Within HSE06+D3(BJ), ZrTiSe4 (P2/m) (+1.5% biaxial strain in the (100) plane) is found to have a lowest optical phonon at the zone centre (negative if imaginary) of 62.21 cm⁻¹.
Within r2SCAN meta-GGA, Ti4Sn2N (Pbam) is found to have a formation energy of -0.81 eV per atom.
W vacancy in Zn3WN4 (Pmn21) was studied in r²SCAN with HSE06 band edges (remark: further charges may be stable), where its unpaired electrons (charge +4) equals 0.00, its unpaired electrons (charge +2) equals 0.00, its unpaired electrons (charge 0) equals 0.00, its unpaired electrons (charge -1) equals 1, its unpaired electrons (charge -2) equals 0.00 and its unpaired electrons (charge -3) equals 1.
Within r2SCAN meta-GGA, MgIr3B (P-62m) is found to have a plasma frequency of 3.89 eV, a rms Fermi velocity of 3.71 ×10⁵ m/s, a resistivity times mean free path of 14.3 ×10⁻¹⁶ Ω m², a lowest plasma frequency of 2.09 eV, a highest plasma frequency of 6.06 eV and a resistivity times mean free path along best axis of 6.85 ×10⁻¹⁶ Ω m².
Within PBEsol+DMFT, VMoSb4 (Cm) is found to have a largest lasting moment of a d shell in the paramagnet of 0.473 μB, a largest instantaneous moment of a d shell of 1.991 μB and a mass enhancement of the quasiparticles of 1.341.
Within r2SCAN meta-GGA, Mg6IrRh2Cu3 (C2/m) (at 12 GPa) (remark: without LO-TO splitting) is found to have a highest zone-center phonon frequency of 392 cm⁻¹.
CaInVF6 (P312) was studied in r²SCAN+U and HSE06, where its electronic permittivity equals 2.41, its ionic permittivity equals 9.79, its refractive index equals 1.55, its birefringence equals 0.015, its reflectance below the gap equals 0.047 and its electronic polarisability equals 12.2 Å³ per formula unit.
Within r2SCAN meta-GGA, Ba4Au (Pm-3m) is found to have a states at Fermi level with spin-orbit coupling of 0.67 per eV per atom.
Within r²SCAN+rVV10, amorphous Sb0.38S0.24Te0.24Se0.14 (remark: a learned potential made the glass; this method failed its lab check; its conductivities tend to be low) is found to have a Allen-Feldman thermal conductivity (600 K) of 0.175 W/(m K).
NbRuRhGe (I-4m2) was studied in r2SCAN meta-GGA, where its electrons per atom (filled shells, Ge 4s) equals 1.3, its band centre from the Fermi level (filled shells, Ge 4s) equals -10.17 eV, its electrons per atom (filled shells, Ge 4p) equals 2.8 and its band centre from the Fermi level (filled shells, Ge 4p) equals -4.62 eV.
H_i^{×} in cubic Hf3N4 (28-atom cell) was studied in DFT-LDA, where its theoretical widest gap near the Fermi level equals 0.953 eV and its theoretical gap between filled and empty levels equals 0.000 eV. Measurements on undoped Hf3N4 (cubic (c-Hf3N4), I-43d) find a band gap of 1.8 eV.
NbSe2IBr (P-1) was studied in r²SCAN+rVV10, where its energy above hull equals 1 meV/atom, its cohesive energy equals 3.81 eV/atom, its density equals 5.42 g/cm³ and its formation energy with spin-orbit coupling equals -0.782 eV/atom.